DFT results

With r²SCAN, we obtain for LiS3TlU (space group Cmcm, #63) a site moments (U) of 1.92 μB. Calculations on Li2Ni(CO3)2·4H2O (space group P21/c, #14) with r2SCAN+U+rVV10 yield a site moments (Ni) of 1.72 μB. With r²SCAN, we obtain for CuOSeSr (space group P63mc, #186) a site moments (Cu) of 0.26 μB, a site moments (O) of 0.11 μB and a site moments (Se) of 0.09 μB. With r2SCAN+U, we obtain for AgAlF6Ni (space group P-31c, #163) a site moments (Ni) of 1.75 μB and a site moments (F) of 0.03 μB. With r²SCAN, we obtain for ScZrAgIn (space group F-43m) a site moments (Sc) of 0.34 μB, a site moments (Zr) of 0.46 μB, a site moments (Ag) of 0.04 μB and a site moments (In) of -0.04 μB. Calculations on Na3MnNp3S8 (space group R-3m) with r²SCAN yield a site moments (Mn) of 4.37 μB and a site moments (Np) of 3.24 μB. Calculations on CrF6Ir (space group R-3, #148) with r2SCAN+U yield a site moments (Cr) of 2.43 μB. With r²SCAN, we obtain for Fe8IrMo3 (space group P3m1, #156) a site moments (Ir) of 0.39 μB. Calculations on AlIrRuV (space group F-43m, #216) with r²SCAN yield a site moments (V) of 1.00 μB and a site moments (Ru) of -0.08 μB. Calculations on CrF10Fr2H4 (space group P21/c, #14) with r2SCAN+U yield a site moments (Cr) of 1.62 μB. With r2SCAN+rVV10, we obtain for Cl4NpO2Tl2 (space group C2/m, #12) a site moments (Np) of 0.81 μB and a site moments (O) of -0.04 μB. With r²SCAN, we obtain for GdO16P4Y3 (space group Cm, #8) a site moments (Gd) of 6.88 μB.